Computed values

## tetragonal Bi₅ISr₈ (I4̄)
r²SCAN+rVV10 results
mean Bader charge (Sr): 1.37 e
mean Bader charge (Bi): -2.00 e
mean Bader charge (I): -0.94 e

## orthorhombic CsS₅ScU (Cmcm)
r²SCAN+rVV10 results
energy above hull: 0.0 meV/atom
cohesive energy: 5.05 eV/atom
density: 4.66 g/cm³
formation energy with spin-orbit coupling: -1.747 eV/atom

## tetragonal GaSe₂Sn (I4/mcm)
r²SCAN+rVV10 results
absorption of a small sphere in water (400 to 700 nm): 12 μm²/μm³
absorption of a small sphere in water (700 to 1350 nm): 8.3 μm²/μm³

## V4Rh4Ir5 (I4/m)
r²SCAN results
states at Fermi level with spin-orbit coupling: 0.85 per eV per atom
cohesive energy with spin-orbit coupling: 5.95 eV/atom

## tetragonal Al₂BiY₅ (I4/mcm)
r²SCAN results
nearest neighbours (Y–Al): 3.02 Å
nearest neighbours (Y–Bi): 3.25 Å

## YIrSi3 (I4mm)
HSE06 results
remark: doubtful: it includes the strain energy of another functional's geometry
formation energy: -0.89 eV/atom

## rhombohedral Al₂Sc₄Zr (R3̄m)
r²SCAN results
mean Bader basin volume (Sc): 15.4 Å³
mean Bader basin volume (Zr): 22.7 Å³
mean Bader basin volume (Al): 33.6 Å³

## tetragonal Cs₃H₅Pd (P4/mbm), valence-band holes
r²SCAN with spin–orbit coupling results
Seebeck coefficient at 300 K (doping 1e+18 per cm³): 461 μV/K
Seebeck coefficient at 300 K (doping 1e+19 per cm³): 267 μV/K
Seebeck coefficient at 300 K (doping 1e+20 per cm³): 103 μV/K
Seebeck coefficient at 300 K (doping 1e+21 per cm³): 30 μV/K

## tetragonal Al₂BaIr₂ (P4/nmm)
r²SCAN results
plasma frequency: 3.68 eV
rms Fermi velocity: 4.92 ×10⁵ m/s
resistivity times mean free path: 19.5 ×10⁻¹⁶ Ω m²
lowest plasma frequency: 2.64 eV
highest plasma frequency: 4.10 eV
resistivity times mean free path along best axis: 15.8 ×10⁻¹⁶ Ω m²

## TlIO3 (R3m)
r²SCAN results
computed band gap: 3.09 eV

## monoclinic CuMgZn₁₁ (C2/m)
r²SCAN results
absorption of a small sphere in water (400 to 700 nm): 7.5 μm²/μm³
absorption of a small sphere in water (700 to 1350 nm): 2.0 μm²/μm³

## monoclinic LiNa₂Sc₃Se₆ (C2/m)
r²SCAN results
mean Bader basin volume (Na): 9.1 Å³
mean Bader basin volume (Li): 4.3 Å³
mean Bader basin volume (Sc): 10.8 Å³
mean Bader basin volume (Se): 35.4 Å³

## trigonal CSSeTa₂ (P3m1)
r²SCAN+rVV10 results
absorption of a small sphere in water (400 to 700 nm): 15 μm²/μm³
absorption of a small sphere in water (700 to 1350 nm): 6.9 μm²/μm³

## tetragonal Co₂NiTi (P4/mmm)
r²SCAN results
nearest neighbours (Co–Co): 2.50 Å
nearest neighbours (Ti–Ni): 2.50 Å

## orthorhombic Ba₃Si₅ (Cmcm)
r²SCAN results
absorption of a small sphere in water (400 to 700 nm): 13 μm²/μm³
absorption of a small sphere in water (700 to 1350 nm): 7.4 μm²/μm³

## orthorhombic Ba₂CuGeSi₂ (Fmmm)
HISS results
density of states within about 0.4 eV of the Fermi level: 0.187 states/eV per atom

## film of BP(110) on Sr₂Ta₂O₇(010)
r²SCAN+rVV10 results
work of separation: 0.370 J/m²
shortest distance across: 3.06 Å
interface dipole: -0.246 eV

## monoclinic AgBiSe₃Sn (P2₁/m)
r²SCAN+rVV10 shifted to the HSE06 gap results
computed onset above band gap: 0.15 eV
onset of direct absorption at 10 per μm: 1.79 eV
direct absorption at 589 nm: 45 per μm
efficiency of an ideal solar cell 0.5 μm thick by direct absorption: 28.2 %

## tetragonal CoMnSe₂ (P4̄m2), at 300 K
r²SCAN+rVV10 results
median free path (heat carriers): 27 nm
median speed (heat carriers): 1.7 km/s
median lifetime (heat carriers): 15 ps

## tetragonal Ga₂SeSi (I4̄2d)
HSE06 with spin–orbit coupling results
undoped conductivity over relaxation time (a, 900 K): 0.00035 ×10¹⁸ per Ω m s
undoped conductivity over relaxation time (c, 900 K): 0.00035 ×10¹⁸ per Ω m s

## orthorhombic O₄SnZr (Cmmm)
derived from HSE06, and from the study of self-trapping (r²SCAN, with the carrier's self-interaction removed), with any spin-orbit correction results
computed band gap, with any spin-orbit shift, less the depth of the self-trapped hole's level: 2.52 eV

## cubic Br₆Fr₂KTl (Fm3̄m)
r²SCAN+rVV10 results
nearest neighbours (Tl–Br): 2.73 Å
nearest neighbours (K–Br): 3.06 Å
nearest neighbours (Fr–Br): 4.10 Å

## triclinic Ag₂BiIO₆ (P1̄)
r²SCAN+rVV10 results
density: 7.78 g/cm³
energy above competing phases: 11 meV/atom
cohesive energy: 3.33 eV/atom

## tetragonal Ga₂RuSrZn (P4/mmm)
r²SCAN results
electrons per atom (filled shells, Ru 4d): 7.7
band centre from the Fermi level (filled shells, Ru 4d): -2.87 eV
electrons per atom (filled shells, Zn 3d): 10
band centre from the Fermi level (filled shells, Zn 3d): -7.39 eV
electrons per atom (filled shells, Ga 4s): 1.4
band centre from the Fermi level (filled shells, Ga 4s): -6.59 eV